Within r²SCAN, hexagonal FeHf5Sn3 (No. 193) is found to have a saturation magnetization of 0.078 T and a degree of spin polarisation at the Fermi energy of -5 %.

triclinic Ca2LaSr6 (No. 2) was studied in r²SCAN, where its saturation magnetization equals 0.006 T and its degree of spin polarisation at the Fermi energy equals 38 %.